MACE-MPA-0 (machine-learned potential) run on Ba2FeMoSe6 (space group I4/m) finished: cell volume = 522.1 Å³, number of atoms in the cell = 20
SevenNet-l3i5 (machine-learned potential) run on GaAlAsSb (space group P3m1) finished: cell volume = 105.7 Å³, number of formula units Z = 1
PET-MAD-S 1.6 (machine-learned potential) run on CaPd2Au4 (space group I4/mmm) finished: unit cell volume (14 atoms) = 262.4 Å³, volume per atom = 18.74 Å³
PBEsol run on GaAlNP (space group P3m1) finished: unit-cell volume = 61.64 Å³, number of atoms in the cell = 4, volume per atom = 15.41 Å³
PBE run on ordered Ta0.5Nb0.5P (space group Imm2) finished: conventional cell volume (8 atoms) = 127.6 Å³
PET-OMat-S (machine-learned potential) run on Pb2ZrTiO6 (space group P4mm) finished: conventional cell volume = 142.7 Å³, number of atoms in the cell = 10
PET-OMat-S (machine-learned potential) run on Sc6Pd4AlIn (space group I4/mmm) finished: cell volume V = 462.3 Å³, number of atoms in the cell = 24
PET-OMat-S (machine-learned potential) run on Heusler Co2FeIn (space group Fm-3m) finished: conventional cell volume (Z = 4) = 213.0 Å³
WC run on MgAgAs-type ScAuSn finished: volume of the unit cell (Z = 4) = 266.2 Å³, volume per atom = 22.18 Å³
PBEsol run on Mo6Mn4CoPd (space group I4/mmm) finished: cell volume V = 318.4 Å³, number of atoms in the cell = 24, volume per atom = 13.27 Å³
PBE run on Zr2Au2In (space group P4/mbm) finished: volume of the unit cell (Z = 2) = 209.5 Å³, volume per atom = 20.95 Å³
PBE run on 3C-Ag finished: conventional cell volume (4 atoms) = 71.25 Å³, volume per atom = 17.81 Å³